We ran PBEsol on the hafnium titanium nitride HfTiN (P3m1, #156) and found that its cell volume (Z = 1) is 41.15 Å³ and its volume per atom is 13.72 Å³.
When the lanthanum iron germanide LaFeGe<sub>3</sub> (I4mm, #107) is calculated with r2SCAN, the cell volume is 187.7 Å³ and the number of atoms in the cell is 10.
We ran LDA on the barium nitride Ba<sub>3</sub>N (P6<sub>3</sub>/mcm, #193) and found that its cell volume (Z = 2) is 322.6 Å³ and its volume per atom is 40.32 Å³.
When intermetallic MnFePdNi<sub>5</sub> (P4/mmm, #123) is calculated with PET-OMat-S (machine-learned potential), the cell volume (Z = 1) is 94.08 Å³ and the volume per atom is 11.76 Å³.
We ran r2SCAN on Au1 C2 Nb4 Se1 (P-6m2, #187) and found that its cell volume is 118.9 Å³, its number of atoms in the cell is 8 and its volume per atom is 14.86 Å³.
We ran PBE on Hf2ZrTiO8 (Pmm2) and found that its cell volume is 163.8 Å³ and its number of atoms in the cell is 12.
When N (Cmcm, #63) is calculated with rev-vdW-DF2 (remark: doubtful: two programs disagree under rev-vdW-DF2), the cell volume (8 atoms) is 170.5 Å³ and the volume per atom is 21.31 Å³.
We ran PBEsol on ferroelectric LiTaO<sub>3</sub> and found that its cell volume (hexagonal axes) is 314.9 Å³ and its number of atoms in the cell is 30.
When delafossite YCuO2 (R-3m) is calculated with r2SCAN, the cell volume (hexagonal axes) is 183.8 Å³ and the number of formula units Z is 3.
When Ge1 O1 Sc3 (Pm-3m, #221) is calculated with r2SCAN, the cell volume (Z = 1) is 80.70 Å³.
We ran r2SCAN on the ytterbium palladium arsenide YbPd<sub>2</sub>As<sub>2</sub> (I4/mmm, #139) and found that its cell volume is 185.9 Å³, its number of formula units Z is 2 and its volume per atom is 18.59 Å³.
When Fr2RbNbF6 (Fm-3m) is calculated with r2SCAN, the cell volume (40 atoms) is 866.4 Å³.
We ran GFN1-xTB (tight binding) on the lead germanide PbGe<sub>7</sub> (Pmm2, #25) and found that its cell volume is 209.1 Å³ and its number of formula units Z is 1.
When ordered IrAl<sub>0.25</sub>Ga<sub>0.75</sub> (Im-3m, #229) is calculated with r2SCAN+rVV10, the cell volume is 218.8 Å³ and the number of atoms in the cell is 16.
When intermetallic Sc<sub>5</sub>Ag<sub>4</sub>Tl (P4/mmm, #123) is calculated with PET-OMat-S (machine-learned potential), the cell volume is 209.6 Å³ and the number of atoms in the cell is 10.
We ran optB88-vdW on CoSn-type RhPb and found that its cell volume is 129.5 Å³ and its number of atoms in the cell is 6.
When the zirconium niobium nitride ZrNbN<sub>2</sub> (C2/m, #12) is calculated with r2SCAN, the cell volume is 91.03 Å³ and the number of atoms in the cell is 8.
When NaCdP (F-43m) is calculated with PBEsol, the cell volume is 254.3 Å³ and the number of atoms in the cell is 12.
When the thallium cadmium scandium telluride TlCdScTe<sub>3</sub> (P2<sub>1</sub>/m, #11) is calculated with r2SCAN+rVV10, the cell volume (Z = 2) is 382.4 Å³ and the volume per atom is 31.87 Å³.
We ran r2SCAN+D3(BJ) on intermetallic BaCaPt<sub>2</sub>Ga<sub>2</sub> (P-3m1, #164) and found that its cell volume is 138.0 Å³, its number of formula units Z is 1 and its volume per atom is 23.00 Å³.
When intermetallic CoNi (R-3m, #166) is calculated with r2SCAN, the cell volume (hexagonal axes) is 127.3 Å³ and the number of atoms in the cell is 12.
When the lithium tantalum niobium oxide Li<sub>2</sub>TaNbO<sub>6</sub> (R3, #146) is calculated with PBE, the cell volume (hexagonal axes) is 325.5 Å³ and the number of formula units Z is 3.
When rutile RuO<sub>2</sub> is calculated with HSE06, the cell volume (Z = 2) is 61.23 Å³ and the volume per atom is 10.20 Å³.
When LiNiNp2S5 (Cmc21) is calculated with r2SCAN, the cell volume is 694.1 Å³, the number of atoms in the cell is 36 and the volume per atom is 19.28 Å³.
When intermetallic YFeCuNi<sub>3</sub> (P-6m2, #187) is calculated with MACE-MPA-0 (machine-learned potential), the cell volume (Z = 1) is 85.47 Å³ and the volume per atom is 14.24 Å³.
We ran PBEsol on Mg1 S3 Si1 (C2/c, #15) and found that its cell volume is 786.9 Å³ and its number of formula units Z is 8.
We ran r2SCANh on Lu2MoO6 (C2/c) and found that its cell volume is 874.1 Å³ and its number of atoms in the cell is 72.
We ran PET-OMat-S (machine-learned potential) on intermetallic Nb<sub>4</sub>PdIn (P2/m, #10) and found that its cell volume (6 atoms) is 109.0 Å³.
We ran r2SCAN on intermetallic Sc<sub>2</sub>CuAl<sub>3</sub> (Pmm2, #25) and found that its cell volume (6 atoms) is 105.7 Å³.
When S1 Sb1 (C2/m, #12) is calculated with rVV10, the cell volume (Z = 4) is 220.8 Å³.
We ran LDA on intermetallic Pd<sub>5</sub>Al (P4/mmm, #123) and found that its cell volume (Z = 1) is 83.98 Å³.
We ran r2SCAN+D3(BJ) on H2AlCl5 (P1) and found that its cell volume is 184.6 Å³ and its number of atoms in the cell is 8.